According to PBEsol+DMFT, VZnAl2 (space group #119) has an electronic specific-heat coefficient γ of 7.156 mJ/(mol K²).

According to r2SCAN meta-GGA, Sc2CrInC (space group P4/mmm) has an E_above_hull of 28 meV/atom, an E_coh per atom of 4.84 eV/atom, a D(EF) of 0.40 per eV per atom, an unrenormalised electronic heat capacity coefficient of 4.65 mJ/(mol K²) and a density of 5.26 g/cc.

According to r2SCAN meta-GGA, AcNpN2F (space group P4/nmm) has an E_above_hull of 25 meV/atom, an E_coh per atom of 5.99 eV/atom, a D(EF) of 0.13 per eV per atom, an unrenormalised electronic heat capacity coefficient of 1.50 mJ/(mol K²), a density of 10.49 g/cc and a spin-orbit-corrected formation energy per atom of -2.325 eV/atom.

At the r2SCAN meta-GGA level, Mg2B25 (space group #118) shows a CV,m at 50 K of 8 J/(mol K), a CV,m at 100 K of 40 J/(mol K), a CV,m at 200 K of 176 J/(mol K), a CV,m at 298 K of 316 J/(mol K), a CV,m at 600 K of 540 J/(mol K) and a CV,m at 1000 K of 618 J/(mol K).

According to r2SCAN meta-GGA, La3Cu (space group Cmcm) has an E_above_hull of 17 meV/atom, an E_coh per atom of 3.99 eV/atom, a D(EF) of 1.00 per eV per atom, an unrenormalised electronic heat capacity coefficient of 9.44 mJ/(mol K²) and a density of 6.52 g/cc.

At the r2SCAN+rVV10 level, amorphous Ge50Sn10Te23S17 (remark: a learned potential made the glass) shows a vibrational entropy (300 K) of 4.83 k_B per atom and a ZPE of 26.6 meV/atom.

According to r2SCAN meta-GGA, Ba4IrO6 (space group #167) has a vibrational contribution to the entropy at 50 K of 36 J/(mol K), a vibrational contribution to the entropy at 100 K of 104 J/(mol K), a vibrational contribution to the entropy at 200 K of 223 J/(mol K), a vibrational contribution to the entropy at 298 K of 314 J/(mol K), a vibrational contribution to the entropy at 600 K of 491 J/(mol K) and a vibrational contribution to the entropy at 1000 K of 628 J/(mol K).

According to PBEsol+DMFT, NbV2C2 (space group #166) has an electronic specific-heat coefficient γ of 7.470 mJ/(mol K²).

According to r2SCAN meta-GGA, ScCr6Ge6 (space group #38) has an E_above_hull of 0.0 meV/atom, an E_coh per atom of 3.88 eV/atom, a D(EF) of 0.28 per eV per atom, an unrenormalised electronic heat capacity coefficient of 8.7 mJ/(mol K²) and a density of 6.66 g/cc.

According to r2SCAN meta-GGA, Ba2InO3Br (space group #129) has a CV,m at 50 K of 55.3 J/(mol K), a CV,m at 100 K of 102.9 J/(mol K), a CV,m at 200 K of 142.1 J/(mol K), a CV,m at 298 K of 156.8 J/(mol K), a CV,m at 600 K of 169.4 J/(mol K) and a CV,m at 1000 K of 172.9 J/(mol K).

According to r2SCAN meta-GGA, CaAgAl3 (space group #63) has an E_above_hull of 3 meV/atom, an E_coh per atom of 3.44 eV/atom, a D(EF) of 0.33 per eV per atom, an unrenormalised electronic heat capacity coefficient of 3.90 mJ/(mol K²) and a density of 3.72 g/cc.

According to r2SCAN+U, TiO (space group P-62m) has an E_above_hull of 13 meV/atom, a D(EF) of 0.10 per eV per atom, an unrenormalised electronic heat capacity coefficient of 0.48 mJ/(mol K²) and a density of 5.06 g/cc. Experimentally, TiO (phase not stated) has a density of 4.95 g/cm³ (298 K).

According to r2SCAN meta-GGA, Ca2RhIrGe2 (space group #72) has an E_above_hull of 31 meV/atom, an E_coh per atom of 4.86 eV/atom, a D(EF) of 0.47 per eV per atom, an unrenormalised electronic heat capacity coefficient of 6.60 mJ/(mol K²), a density of 7.13 g/cc and a spin-orbit-corrected formation energy per atom of -0.770 eV/atom.

At the PBEsol+DMFT level, La4CoBi2 (space group #11) shows an electronic specific-heat coefficient γ of 11.228 mJ/(mol K²).

According to r2SCAN meta-GGA, SrPd2In3 (space group #63) has an E_above_hull of 48 meV/atom, an E_coh per atom of 3.48 eV/atom, a D(EF) of 0.43 per eV per atom, an unrenormalised electronic heat capacity coefficient of 6.12 mJ/(mol K²) and a density of 7.78 g/cc.

At the r2SCAN meta-GGA level, Sc4GeSe3 (space group #139) shows an E_above_hull of 0.0 meV/atom, an E_coh per atom of 5.11 eV/atom, a D(EF) of 0.41 per eV per atom, an unrenormalised electronic heat capacity coefficient of 7.84 mJ/(mol K²) and a density of 4.95 g/cc.

According to PET-OMAD-S (machine-learned potential), CdGaSbS (space group #160) has a third-law entropy at 298.15 K of 150.76 J/(mol K).

At the r2SCAN meta-GGA level, ZrCuAuAl (space group #187) shows an E_above_hull of 26 meV/atom, an E_coh per atom of 4.66 eV/atom, a D(EF) of 0.50 per eV per atom, an unrenormalised electronic heat capacity coefficient of 4.68 mJ/(mol K²), a density of 9.29 g/cc and a spin-orbit-corrected formation energy per atom of -0.533 eV/atom.

According to PBEsol+DMFT, NbCo (space group #62) has an electronic specific-heat coefficient γ of 3.662 mJ/(mol K²).

According to PBEsol+DMFT, V6CrRu5 (space group Immm) has an electronic specific-heat coefficient γ of 40.56 mJ/(mol K²).

According to PBEsol+DMFT, ordered Hf0.5Ti0.5Ge2 (space group #38) has an electronic specific-heat coefficient γ of 2.799 mJ/(mol K²).

According to r2SCAN meta-GGA, HfAgAu (space group #107) has an E_above_hull of 75 meV/atom, an E_coh per atom of 4.53 eV/atom, a D(EF) of 0.29 per eV per atom, an unrenormalised electronic heat capacity coefficient of 2.04 mJ/(mol K²), a density of 14.58 g/cc and a spin-orbit-corrected formation energy per atom of -0.334 eV/atom.

According to r2SCAN meta-GGA, Cu10Sn3 with Au on 2 of 20 Cu sites and Zn on 3 of 6 Sn sites (remark: it fails the test of stability) has a volume change on formation from the elements of -4.08 %, a formation enthalpy ΔHf of -0.0258 eV/atom and an energy relative to competing phases of 0.034 eV/atom.

At the r2SCAN meta-GGA level, BaHgIn3 (space group I4mm) shows an E_above_hull of 0.0 meV/atom, an E_coh per atom of 2.45 eV/atom, a D(EF) of 0.38 per eV per atom, an unrenormalised electronic heat capacity coefficient of 4.40 mJ/(mol K²), a density of 7.70 g/cc and a spin-orbit-corrected formation energy per atom of -0.537 eV/atom.

According to r2SCAN meta-GGA, Sc2Ni2Zn (space group Immm) has an E_above_hull of 0.0 meV/atom, an E_coh per atom of 4.26 eV/atom, a D(EF) of 0.59 per eV per atom, an unrenormalised electronic heat capacity coefficient of 7.00 mJ/(mol K²) and a density of 5.79 g/cc.

At the r2SCAN meta-GGA level, Sr3Pd2Al3 (space group #62) shows an E_above_hull of 95 meV/atom, an E_coh per atom of 3.54 eV/atom, a D(EF) of 0.67 per eV per atom, an unrenormalised electronic heat capacity coefficient of 12.64 mJ/(mol K²) and a density of 4.51 g/cc.

At the r2SCAN meta-GGA level, Sc2VAuN (space group #123) shows an E_above_hull of 55 meV/atom, an E_coh per atom of 5.35 eV/atom, a D(EF) of 0.42 per eV per atom, an unrenormalised electronic heat capacity coefficient of 5.00 mJ/(mol K²), a density of 7.52 g/cc and a spin-orbit-corrected formation energy per atom of -1.180 eV/atom.

According to r2SCAN meta-GGA, La3Ag7Si4 (space group #12) has an E_above_hull of 85 meV/atom, an E_coh per atom of 3.98 eV/atom, a D(EF) of 0.31 per eV per atom, an unrenormalised electronic heat capacity coefficient of 10.4 mJ/(mol K²) and a density of 7.40 g/cc.

At the r2SCAN meta-GGA level, MoFe4Ni (space group #216) shows an E_above_hull of 235 meV/atom, an E_coh per atom of 4.64 eV/atom, a D(EF) of 0.79 per eV per atom, an unrenormalised electronic heat capacity coefficient of 11.22 mJ/(mol K²) and a density of 8.67 g/cc.

According to r2SCAN meta-GGA, BaAu6Sb2 (space group #123) has an E_above_hull of 62 meV/atom, an E_coh per atom of 3.38 eV/atom, a D(EF) of 0.25 per eV per atom, an unrenormalised electronic heat capacity coefficient of 5.22 mJ/(mol K²), a density of 12.34 g/cc and a spin-orbit-corrected formation energy per atom of -0.302 eV/atom.

According to r2SCAN meta-GGA, Ba5Pd2Ga (space group I4/mcm) has an E_above_hull of 21 meV/atom, an E_coh per atom of 3.09 eV/atom, a D(EF) of 0.59 per eV per atom, an unrenormalised electronic heat capacity coefficient of 11.20 mJ/(mol K²) and a density of 5.45 g/cc.

At the r2SCAN meta-GGA level, Mg2CuAu4In (space group R-3m) shows an E_above_hull of 32 meV/atom, an E_coh per atom of 3.30 eV/atom, a D(EF) of 0.25 per eV per atom, an unrenormalised electronic heat capacity coefficient of 4.80 mJ/(mol K²), a density of 12.24 g/cc and a spin-orbit-corrected formation energy per atom of -0.377 eV/atom.